Computed values

r2SCAN+D3(BJ) run on W2HfMoSe8 [P1] finished: unit cell volume (12 atoms) = 254.8 Å³
DFT (PBEsol) run on intermetallic Rh₂CuAl [P4/mmm] finished: unit cell volume (Z = 1) = 51.20 Å³
MACE-MPA-0+D3(BJ) (machine-learned potential) run on C3H3BrN2O3 [P21/m] finished: unit cell volume = 317.2 Å³, number of formula units Z = 2
CHGNet 0.3.0 (machine-learned potential) run on Ga3AsSb2 [P3m1] finished: unit cell volume (Z = 1) = 166.0 Å³
HSE06+D3 run on HgSb2 [R-3m] finished: unit cell volume (hexagonal axes, Z = 3) = 261.9 Å³
DFT (PBEsol) run on Tl3H2F [I4/mmm] finished: unit cell volume = 252.0 Å³, number of atoms in the cell = 12
r2SCAN+rVV10 run on potassium calcium antimonide KCa₁₃Sb₇ [P4/nmm] finished: unit cell volume (42 atoms) = 1342 Å³
r2SCAN+SOC run on NiAs-type PtSn finished: unit cell volume (4 atoms) = 80.95 Å³
r2SCAN+rVV10 run on PbHClF2 [P21/m] finished: unit cell volume (Z = 2) = 151.6 Å³
DFT (PBEsol) run on intermetallic PdCuZnAl [F4̄3m] finished: unit cell volume (Z = 4) = 212.9 Å³
PET-OMAD-S (machine-learned potential) run on A15 Ta₃Sn finished: unit cell volume (8 atoms) = 145.0 Å³
BEEF-vdW run on Hf2OF5 [Immm] finished: unit cell volume (Z = 2) = 283.6 Å³
r2SCAN meta-GGA run on copper zinc manganese selenide CuZn₂MnSe₄ [I4̄2m] finished: unit cell volume = 360.0 Å³, number of formula units Z = 2
HSE06 hybrid DFT run on zinc tantalum boride ZnTa₃B₈ [P6/mmm] finished: unit cell volume (Z = 1) = 110.8 Å³
AM05 run on ordered Rb₀.₂₅Na₀.₇₅F [Pm3̄m] finished: unit cell volume (8 atoms) = 130.5 Å³, volume per atom = 16.31 Å³
DFT-LDA run on ordered Si₀.₅Ge₀.₅ [Pmma] finished: unit cell volume = 84.40 Å³, number of atoms in the cell = 4
r2SCAN meta-GGA run on intermetallic TiAu₄ [C2/m] finished: unit cell volume = 171.9 Å³, number of formula units Z = 2
DFT-LDA run on AgSr2LaSe4 [P2/m] finished: unit cell volume (8 atoms) = 214.1 Å³, volume per atom = 26.77 Å³
SG4 run on TiIrGeSi [P4mm] finished: unit cell volume (4 atoms) = 56.90 Å³
r2SCAN meta-GGA run on Li₂TiTeO₆ [R3] finished: unit cell volume (hexagonal axes) = 295.0 Å³, number of atoms in the cell = 30
HSE06 hybrid DFT run on BiMnSiO₅ [C2/c] finished: unit cell volume = 383.0 Å³, number of atoms in the cell = 32
DFT (PBEsol) run on Sn2SSeTe2 [P1] finished: unit cell volume = 735.3 Å³, number of formula units Z = 4
HSE06 hybrid DFT run on Mg3ZnO2S2 [Pmm2] finished: unit cell volume = 109.2 Å³, number of formula units Z = 1
r2SCAN meta-GGA run on titanium tungsten nitride Ti₇WN₈ [P4̄3m] finished: unit cell volume = 611.8 Å³, number of atoms in the cell = 64
r2SCAN+rVV10 run on Ga2SiF6 [P-3m1] finished: unit cell volume (Z = 1) = 119.8 Å³, volume per atom = 13.31 Å³
r2SCAN meta-GGA run on La₈LuSc₅Al₂O₂₄ [P1̄] finished: unit cell volume = 516.4 Å³, number of formula units Z = 1
TM run on A15 Nb₃Pt [Pm3̄n] finished: unit cell volume (Z = 2) = 136.5 Å³
HSE06+D3 run on CsKWS4 [Pnma] finished: unit cell volume = 808.4 Å³, number of atoms in the cell = 28
r2SCAN+D4 run on ZnMg₃SeS₃ [Pmm2] finished: unit cell volume = 180.0 Å³, number of formula units Z = 1
r2SCAN+D4 run on rhombohedral B4C [R-3m] finished: unit cell volume (hexagonal axes) = 329.4 Å³, number of formula units Z = 9
r2SCAN meta-GGA run on rubidium indium molybdenum oxide RbInMo₂O₈ [P3̄m1] finished: unit cell volume = 225.5 Å³, number of atoms in the cell = 12
PET-OMat-S (machine-learned potential) run on intermetallic ZrRuCo₄ [F4̄3m] finished: unit cell volume (24 atoms) = 312.3 Å³, volume per atom = 13.01 Å³